First-principles data

SrLa$_{2}$Sn$_{2}$ in P4/mbm by r²SCAN -> 11 component of the elastic stiffness tensor in Voigt notation 82.8 GPa, 12 component of the elastic stiffness tensor in Voigt notation 35.5 GPa, 13 component of the elastic stiffness tensor in Voigt notation 27.2 GPa, 33 component of the elastic stiffness tensor in Voigt notation 81.7 GPa, 44 component of the elastic stiffness tensor in Voigt notation 36.6 GPa, 66 component of the elastic stiffness tensor in Voigt notation 34.9 GPa
Sc3Pt2Ga4 in C2/m by r²SCAN -> 44 component of the elastic stiffness tensor in Voigt notation 59.8 GPa, 55 component of the elastic stiffness tensor in Voigt notation 84.1 GPa, 66 component of the elastic stiffness tensor in Voigt notation 67.4 GPa, 15 component of the elastic stiffness tensor in Voigt notation -14.9 GPa, 25 component of the elastic stiffness tensor in Voigt notation -26.9 GPa, 35 component of the elastic stiffness tensor in Voigt notation -8.7 GPa
Ca$_{2}$Au$_{2}$SbP in P3m1 by r²SCAN -> 11 component of the elastic stiffness tensor in Voigt notation 145 GPa, 12 component of the elastic stiffness tensor in Voigt notation 80.8 GPa, 13 component of the elastic stiffness tensor in Voigt notation 25.5 GPa, 33 component of the elastic stiffness tensor in Voigt notation 72.0 GPa, 44 component of the elastic stiffness tensor in Voigt notation 24.4 GPa, 14 component of the elastic stiffness tensor in Voigt notation 3.3 GPa
CdZnS2 in Cm by r²SCAN -> 44 component of the elastic stiffness tensor in Voigt notation 30.3 GPa, 55 component of the elastic stiffness tensor in Voigt notation 26.4 GPa, 66 component of the elastic stiffness tensor in Voigt notation 17.9 GPa, 15 component of the elastic stiffness tensor in Voigt notation 3.2 GPa, 25 component of the elastic stiffness tensor in Voigt notation 7.9 GPa, 35 component of the elastic stiffness tensor in Voigt notation -11.7 GPa
Ag$_{3}$In in I4/mmm by r²SCAN -> 11 component of the elastic stiffness tensor in Voigt notation 102 GPa, 12 component of the elastic stiffness tensor in Voigt notation 85.4 GPa, 13 component of the elastic stiffness tensor in Voigt notation 88.7 GPa, 33 component of the elastic stiffness tensor in Voigt notation 99.1 GPa, 44 component of the elastic stiffness tensor in Voigt notation 41.3 GPa, 66 component of the elastic stiffness tensor in Voigt notation 40.2 GPa
Ti4GaAl5 in P4/m by r²SCAN -> 16 component of the elastic stiffness tensor in Voigt notation 1.8 GPa
Sc3SbP in Pmmn by r²SCAN -> 44 component of the elastic stiffness tensor in Voigt notation 15.7 GPa, 55 component of the elastic stiffness tensor in Voigt notation 64.6 GPa, 66 component of the elastic stiffness tensor in Voigt notation 56.4 GPa
Ti$_{3}$TeS$_{5}$ in P3m1 by r2SCAN+rVV10 -> 11 component of the elastic stiffness tensor in Voigt notation 133 GPa, 12 component of the elastic stiffness tensor in Voigt notation 30.9 GPa, 13 component of the elastic stiffness tensor in Voigt notation 10.8 GPa, 33 component of the elastic stiffness tensor in Voigt notation 43.2 GPa, 44 component of the elastic stiffness tensor in Voigt notation 12.6 GPa, 14 component of the elastic stiffness tensor in Voigt notation -3.7 GPa
Sr4Sn4O11 in P1 by r²SCAN -> 44 component of the elastic stiffness tensor in Voigt notation 77.7 GPa, 55 component of the elastic stiffness tensor in Voigt notation 69.7 GPa, 66 component of the elastic stiffness tensor in Voigt notation 49.2 GPa, 14 component of the elastic stiffness tensor in Voigt notation -1.7 GPa, 15 component of the elastic stiffness tensor in Voigt notation 9.4 GPa, 16 component of the elastic stiffness tensor in Voigt notation 21.5 GPa
SrCa2PdO5 in Immm by r²SCAN -> 11 component of the elastic stiffness tensor in Voigt notation 326 GPa, 12 component of the elastic stiffness tensor in Voigt notation 30.7 GPa, 13 component of the elastic stiffness tensor in Voigt notation 55.0 GPa, 22 component of the elastic stiffness tensor in Voigt notation 233 GPa, 23 component of the elastic stiffness tensor in Voigt notation 82.6 GPa, 33 component of the elastic stiffness tensor in Voigt notation 265 GPa
La$_{2}$RuSi in Amm2 by r²SCAN -> 44 component of the elastic stiffness tensor in Voigt notation 26.5 GPa, 55 component of the elastic stiffness tensor in Voigt notation 10.2 GPa, 66 component of the elastic stiffness tensor in Voigt notation 25.8 GPa
Sc$_{3}$Bi in I4/mmm by r²SCAN -> 11 component of the elastic stiffness tensor in Voigt notation 101 GPa, 12 component of the elastic stiffness tensor in Voigt notation 71.4 GPa, 13 component of the elastic stiffness tensor in Voigt notation 28.0 GPa, 33 component of the elastic stiffness tensor in Voigt notation 123 GPa, 44 component of the elastic stiffness tensor in Voigt notation 42.7 GPa, 66 component of the elastic stiffness tensor in Voigt notation 70.7 GPa
Mn$_{7}$SiO$_{12}$ in I4$_{1}$/acd by r2SCAN+U -> 11 component of the elastic stiffness tensor in Voigt notation 276 GPa, 12 component of the elastic stiffness tensor in Voigt notation 128 GPa, 13 component of the elastic stiffness tensor in Voigt notation 133 GPa, 33 component of the elastic stiffness tensor in Voigt notation 309 GPa, 44 component of the elastic stiffness tensor in Voigt notation 71.7 GPa, 66 component of the elastic stiffness tensor in Voigt notation 42.0 GPa
Na$_{2}$CS$_{3}$ (disodium trithiocarbonate) in C2/c by r²SCAN -> 44 component of the elastic stiffness tensor in Voigt notation 4.6 GPa, 55 component of the elastic stiffness tensor in Voigt notation 11.9 GPa, 66 component of the elastic stiffness tensor in Voigt notation 6.7 GPa, 15 component of the elastic stiffness tensor in Voigt notation -4.5 GPa, 25 component of the elastic stiffness tensor in Voigt notation -1.4 GPa, 35 component of the elastic stiffness tensor in Voigt notation -1.6 GPa
Mg$_{7}$In in I4/mmm by r²SCAN -> 11 component of the elastic stiffness tensor in Voigt notation 66.2 GPa, 12 component of the elastic stiffness tensor in Voigt notation 31.5 GPa, 13 component of the elastic stiffness tensor in Voigt notation 27.8 GPa, 33 component of the elastic stiffness tensor in Voigt notation 68.8 GPa, 44 component of the elastic stiffness tensor in Voigt notation 27.0 GPa, 66 component of the elastic stiffness tensor in Voigt notation 27.3 GPa
CaIrSiO$_{6}$ in P-31c by r²SCAN -> 11 component of the elastic stiffness tensor in Voigt notation 304 GPa, 12 component of the elastic stiffness tensor in Voigt notation 134 GPa, 13 component of the elastic stiffness tensor in Voigt notation 71.3 GPa, 33 component of the elastic stiffness tensor in Voigt notation 140 GPa, 44 component of the elastic stiffness tensor in Voigt notation 54.0 GPa, 15 component of the elastic stiffness tensor in Voigt notation 17.6 GPa
orthorhombic Y2RhAgAl4 in Amm2 by r²SCAN -> 11 component of the elastic stiffness tensor in Voigt notation 145 GPa, 12 component of the elastic stiffness tensor in Voigt notation 89.0 GPa, 13 component of the elastic stiffness tensor in Voigt notation 39.9 GPa, 22 component of the elastic stiffness tensor in Voigt notation 174 GPa, 23 component of the elastic stiffness tensor in Voigt notation 71.7 GPa, 33 component of the elastic stiffness tensor in Voigt notation 136 GPa
La2N2Se in C2/c by r²SCAN -> 44 component of the elastic stiffness tensor in Voigt notation 50.0 GPa, 55 component of the elastic stiffness tensor in Voigt notation 54.8 GPa, 66 component of the elastic stiffness tensor in Voigt notation 61.3 GPa, 15 component of the elastic stiffness tensor in Voigt notation 5.9 GPa, 25 component of the elastic stiffness tensor in Voigt notation -3.4 GPa, 35 component of the elastic stiffness tensor in Voigt notation 20.8 GPa
C$_{20}$H$_{28}$N$_{2}$O$_{4}$ in P-1 by r2SCAN+rVV10 -> 45 component of the elastic stiffness tensor in Voigt notation -4.8 GPa, 46 component of the elastic stiffness tensor in Voigt notation 6.9 GPa, 56 component of the elastic stiffness tensor in Voigt notation -3.5 GPa
Sc$_{5}$Ru$_{6}$Si in Immm by r²SCAN -> 11 component of the elastic stiffness tensor in Voigt notation 250 GPa, 12 component of the elastic stiffness tensor in Voigt notation 102 GPa, 13 component of the elastic stiffness tensor in Voigt notation 143 GPa, 22 component of the elastic stiffness tensor in Voigt notation 290 GPa, 23 component of the elastic stiffness tensor in Voigt notation 105 GPa, 33 component of the elastic stiffness tensor in Voigt notation 260 GPa
Ca2Ir2GaAl3 in Cm by r²SCAN -> 44 component of the elastic stiffness tensor in Voigt notation 69.9 GPa, 55 component of the elastic stiffness tensor in Voigt notation 35.8 GPa, 66 component of the elastic stiffness tensor in Voigt notation 30.2 GPa, 15 component of the elastic stiffness tensor in Voigt notation -0.5 GPa, 25 component of the elastic stiffness tensor in Voigt notation 2.9 GPa, 35 component of the elastic stiffness tensor in Voigt notation 0.2 GPa
BaGa$_{2}$O$_{4}$ (barium gallate) in C2 by r²SCAN -> 46 component of the elastic stiffness tensor in Voigt notation -4.8 GPa
ZrCoCu in Cmcm by r²SCAN -> 44 component of the elastic stiffness tensor in Voigt notation 46.3 GPa, 55 component of the elastic stiffness tensor in Voigt notation 101 GPa, 66 component of the elastic stiffness tensor in Voigt notation 60.2 GPa
YNi$_{4}$B$_{2}$ in P4$_{2}$/mnm by r²SCAN -> 11 component of the elastic stiffness tensor in Voigt notation 292 GPa, 12 component of the elastic stiffness tensor in Voigt notation 150 GPa, 13 component of the elastic stiffness tensor in Voigt notation 160 GPa, 33 component of the elastic stiffness tensor in Voigt notation 300 GPa, 44 component of the elastic stiffness tensor in Voigt notation 120 GPa, 66 component of the elastic stiffness tensor in Voigt notation 143 GPa